formula; space group; system; functional; result
orthorhombic OsNbB; Pbam; -; r2SCAN; "mean Bader basin volume V_Bader of Nb 11.5 Å^3; mean Bader basin volume V_Bader of Os 17.0 Å^3; mean Bader basin volume V_Bader of B 8.3 Å^3"
orthorhombic GaLa2Si; Pmc2_1; -; r2SCAN+SOC; volume per atom 26.9 Å³/atom
monoclinic GaBa2GeN; P2_1/m; at 600 K; r2SCAN+rVV10; "upper cut-off frequency enclosing 50% of the integrated spectral thermal conductivity κ(ω) for 100 nm grains 46 1/cm; upper cut-off frequency enclosing 90% of the integrated spectral thermal conductivity κ(ω) for 100 nm grains 102 1/cm"
monoclinic Ni2Hf3Ge4; C2/m; -; r2SCAN; theoretical energy gap 0.00 eV